N(Se) in SiSe2 (P21/c, no. 14) (Wyckoff 4e, x = 0.49, y = 0.19, z = 0.73) was studied in r2SCAN+rVV10 with HSE06 band edges (remark: further charges may be stable), where its no-phonon line energy for electron trapping by the defect in charge state 0 equals 2.34 eV, its structural relaxation energy after a defect of charge 0 captures an electron equals 0.54 eV, its mean phonon energy ħω for electron capture at q = 0 equals 53 meV, its lower-bound Huang-Rhys factor for capture of an electron by the defect with charge 0 equals 10.3, its classical barrier for nonradiative electron capture in the 0 charge state equals 1.49 eV and its vertical emission energy for radiative electron capture by the 0 state equals 1.80 eV.
Within r2SCAN with HSE06 band edges, Pr on Sn's site in BeSnP2 (I-42d) (remark: further charges may be stable) is found to have a no-phonon line energy for electron trapping by the defect in charge state 0 of 1.34 eV, a structural relaxation energy after a defect of charge 0 captures an electron of 0.31 eV, a mean phonon energy ħω for electron capture at q = 0 of 29 meV, a lower-bound Huang-Rhys factor for capture of an electron by the defect with charge 0 of 10.8, a classical barrier for nonradiative electron capture in the 0 charge state of 0.85 eV and a vertical emission energy for radiative electron capture by the 0 state of 1.03 eV.
Within r2SCAN with HSE06 band edges, Al(Zr) in ZrF4 (P21/c, no. 14) (remark: further charges may be stable) is found to have a no-phonon line energy for electron trapping by the defect in charge state 0 of 5.43 eV, a structural relaxation energy after a defect of charge 0 captures an electron of 2.83 eV, a mean phonon energy ħω for electron capture at q = 0 of 55 meV, a lower-bound Huang-Rhys factor for capture of an electron by the defect with charge 0 of 51.7, a classical barrier for nonradiative electron capture in the 0 charge state of 0.60 eV and a vertical emission energy for radiative electron capture by the 0 state of 2.60 eV.
Si vacancy in Mg2GeSiN4 (Pmn21) was studied in r2SCAN with HSE06 band edges (remark: further charges may be stable), where its no-phonon line energy for electron trapping by the defect in charge state +1 equals 2.13 eV, its structural relaxation energy after a defect of charge +1 captures an electron equals 1.22 eV, its vertical emission energy for radiative electron capture by the +1 state equals 0.91 eV and its emission FWHM at 300 K for electron capture in charge state +1 equals 0.69 eV.
Zr(Y) in Ba2YC2O6F3 (Pbcn, no. 60) was studied in r2SCAN with HSE06 band edges, where its E_ZPL (hole capture, initial charge 0) equals 5.31 eV, its relaxation energy for hole capture in charge state 0 equals 1.49 eV, its mean phonon energy of the q → q + 1 hole-capture transition with q = 0 equals 63 meV, its lower bound on the Huang–Rhys factor S for hole capture in charge state 0 equals 23.5, its classical activation energy for non-radiative capture of a hole by the defect with charge 0 equals 2.45 eV and its PL peak position for radiative hole capture by the 0 charge state equals 3.82 eV.
H(i) in wolframite NbInO4 was studied in DD-RSH-CAM (remark: further charges may be stable), where its E_ZPL (hole capture, initial charge 0) equals 4.84 eV, its relaxation energy for hole capture in charge state 0 equals 1.06 eV, its mean phonon energy of the q → q + 1 hole-capture transition with q = 0 equals 86 meV, its lower bound on the Huang–Rhys factor S for hole capture in charge state 0 equals 12.3, its classical activation energy for non-radiative capture of a hole by the defect with charge 0 equals 3.38 eV and its PL peak position for radiative hole capture by the 0 charge state equals 3.78 eV.
V(O) in ZrCa2O4 (Pbam, no. 55) (4g (0.23, 0.04, 0)) was studied in r2SCAN with HSE06 band edges (remark: further charges may be stable), where its E_ZPL (hole capture, initial charge +1) equals 3.19 eV, its mean phonon energy of the q → q + 1 hole-capture transition with q = +1 equals 51 meV and its PL peak position for radiative hole capture by the +1 charge state equals 2.02 eV.
Within r2SCAN+rVV10 with HSE06 band edges, C(N) in PtN2S2 (C2/m, no. 12) is found to have an E_ZPL (hole capture, initial charge -1) of 1.95 eV, a relaxation energy for hole capture in charge state -1 of 0.27 eV, a PL peak position for radiative hole capture by the -1 charge state of 1.68 eV and a FWHM at 300 K of the luminescence from hole capture by a centre of charge -1 of 0.30 eV.
Interstitial O in BaMo3O10 (P21/c) was studied in r2SCAN with HSE06 band edges, where its no-phonon line energy for electron trapping by the defect in charge state +1 equals 2.16 eV, its structural relaxation energy after a defect of charge +1 captures an electron equals 1.36 eV, its mean phonon energy ħω for electron capture at q = +1 equals 67 meV, its lower-bound Huang-Rhys factor for capture of an electron by the defect with charge +1 equals 20.2, its classical barrier for nonradiative electron capture in the +1 charge state equals 0.12 eV and its vertical emission energy for radiative electron capture by the +1 state equals 0.80 eV.
Ni(Sc) in ScAsS3 (Pnma, no. 62) was studied in r2SCAN+rVV10 with HSE06 band edges, where its no-phonon line energy for electron trapping by the defect in charge state +1 equals 0.96 eV, its structural relaxation energy after a defect of charge +1 captures an electron equals 0.51 eV, its mean phonon energy ħω for electron capture at q = +1 equals 30 meV, its lower-bound Huang-Rhys factor for capture of an electron by the defect with charge +1 equals 17.2, its classical barrier for nonradiative electron capture in the +1 charge state equals 0.10 eV and its vertical emission energy for radiative electron capture by the +1 state equals 0.45 eV.
Within r2SCAN+rVV10 with HSE06 band edges, Cr(Al) in Al2Ag2Te3S (C2, no. 5) is found to have an E_ZPL (hole capture, initial charge -1) of 1.20 eV, a relaxation energy for hole capture in charge state -1 of 0.17 eV, a mean phonon energy of the q → q + 1 hole-capture transition with q = -1 of 25 meV, a lower bound on the Huang–Rhys factor S for hole capture in charge state -1 of 6.8, a classical activation energy for non-radiative capture of a hole by the defect with charge -1 of 1.58 eV and a PL peak position for radiative hole capture by the -1 charge state of 1.03 eV.
Within r2SCAN with HSE06 band edges, C(O) in P4ON6 (Pnnm, no. 58) is found to have a no-phonon line energy for electron trapping by the defect in charge state 0 of 3.22 eV, a structural relaxation energy after a defect of charge 0 captures an electron of 0.99 eV, a mean phonon energy ħω for electron capture at q = 0 of 102 meV, a lower-bound Huang-Rhys factor for capture of an electron by the defect with charge 0 of 9.6, a classical barrier for nonradiative electron capture in the 0 charge state of 1.27 eV and a vertical emission energy for radiative electron capture by the 0 state of 2.24 eV.
Within r2SCAN with HSE06 band edges, interstitial Mg in Mg2V2O7 (P-1) (remark: further charges may be stable) is found to have an E_ZPL (hole capture, initial charge +1) of 2.72 eV and a FWHM at 300 K of the luminescence from hole capture by a centre of charge +1 of 0.73 eV.
Within r2SCAN with HSE06 band edges, C on N's site in Zn2AlO2N (Cmc21) (remark: further charges may be stable) is found to have an E_ZPL (hole capture, initial charge -1) of 2.19 eV, a relaxation energy for hole capture in charge state -1 of 0.68 eV, a mean phonon energy of the q → q + 1 hole-capture transition with q = -1 of 62 meV, a lower bound on the Huang–Rhys factor S for hole capture in charge state -1 of 10.9, a classical activation energy for non-radiative capture of a hole by the defect with charge -1 of 0.84 eV and a PL peak position for radiative hole capture by the -1 charge state of 1.51 eV.
Au(i) in rock-salt MgO was studied in r2SCAN with HSE06 band edges (remark: further charges may be stable), where its E_ZPL (hole capture, initial charge 0) equals 5.19 eV, its relaxation energy for hole capture in charge state 0 equals 1.59 eV, its mean phonon energy of the q → q + 1 hole-capture transition with q = 0 equals 53 meV, its classical activation energy for non-radiative capture of a hole by the defect with charge 0 equals 2.03 eV, its PL peak position for radiative hole capture by the 0 charge state equals 3.60 eV and its FWHM at 300 K of the luminescence from hole capture by a centre of charge 0 equals 0.78 eV.
Within r2SCAN with HSE06 band edges, Sm(Bi) in Bi2Si3O9 (P63/m, no. 176) is found to have a no-phonon line energy for electron trapping by the defect in charge state +1 of 4.58 eV, a structural relaxation energy after a defect of charge +1 captures an electron of 1.30 eV, a mean phonon energy ħω for electron capture at q = +1 of 66 meV, a lower-bound Huang-Rhys factor for capture of an electron by the defect with charge +1 of 19.9, a classical barrier for nonradiative electron capture in the +1 charge state of 2.06 eV and a vertical emission energy for radiative electron capture by the +1 state of 3.28 eV.